Simulation summary

formula & space group & case & theory & cell volume per atom [Å3/atom] \\
\hline
Hf2N2Te & Immm & - & HSEsol & 18.7 \\
MnGa$_2$SbO$_8$ & Cmmm, orthorhombic & at 10 gigapascals & DFT (r2SCAN) & 9.8 \\
TlCuZrSeS$_2$ & Cmcm, orthorhombic & - & DFT (r2SCAN) & 22.9 \\
CrNbGaC & P6$_3$/mmc, hexagonal & random-alloy phase & DFT (r2SCAN) & 13.2 \\
GaAl4As5 & I-4 & - & AM05 & 23.0 \\
LiNb$_{13}$O$_{33}$ & C2/m, monoclinic & - & DFT (r2SCAN) & 14.1 \\
Sc$_3$SbSe$_2$Te$_4$ & R3m, rhombohedral & - & r²SCAN+D3(BJ) & 28.7 \\
PdNiGaAl & P4mm, tetragonal & - & DFT-LDA & 12.6 \\